GaAgMg2 [P4/mmm]; r2SCAN; absorption cross section per particle volume (C_abs/V) for a small sphere immersed in water, 400 to 700 nm 13 μm²/μm³; absorption cross section per particle volume (C_abs/V) for a small sphere immersed in water, 700 to 1350 nm 1.7 μm²/μm³
PtWS3Te [P3m1]; r2SCAN+rVV10; crystal density 8.078 g cm⁻³; average distance from each atom to its closest neighbor 2.453 Å; a 3.463 Å; c-axis lattice parameter 11.93 Å; mean bond length between the W site and its 3 nearest neighbours 2.418 Å